DFT results

PBEsol+DMFT predicts that the (100) surface of MgPt2Ni [I4/mmm] (7.8 Å film) has an electronic heat capacity coefficient γ of 24.096 mJ/(mol K²).
PBEsol+DMFT gives ScRu2GeP [No. 107] (at the lattice parameters of LaRu2GeP) an electronic heat capacity coefficient γ of 5.090 mJ/(mol K²).
PBEsol+DMFT gives WRu3 [No. 139] an electronic heat capacity coefficient γ of 8.952 mJ/(mol K²).
PBEsol+DMFT predicts that NbVW2 [No. 216] has an electronic heat capacity coefficient γ of 9.288 mJ/(mol K²).
PBEsol+DMFT gives Ca2RhN2 [No. 139] an electronic heat capacity coefficient γ of 10.125 mJ/(mol K²).
PBEsol+DMFT predicts that Fe3Sn [No. 194] has an electronic heat capacity coefficient γ of 143.44 mJ/(mol K²).
PBEsol+DMFT predicts that PdNi2Al [P4/mmm] has an electronic heat capacity coefficient γ of 22.040 mJ/(mol K²).
PBEsol+DMFT predicts that VAu [No. 129] has an electronic heat capacity coefficient γ of 16.462 mJ/(mol K²).
PBEsol+DMFT gives MnCo [No. 65] (remark: not the ground state) an electronic heat capacity coefficient γ of 20.30 mJ/(mol K²).
PBEsol+DMFT gives Mn2N [No. 194] ((0001)-plane biaxial strain: +3.6%) an electronic heat capacity coefficient γ of 9.132 mJ/(mol K²).
PBEsol+DMFT gives a (10-10) slab of Zr3PtPd2Zn3 [No. 189] (6.2 Å thick film) an electronic heat capacity coefficient γ of 28.890 mJ/(mol K²).
PBEsol+DMFT gives TiWCo9Cu [No. 160] (-0.75% [1-100] uniaxial strain) an electronic heat capacity coefficient γ of 94.15 mJ/(mol K²).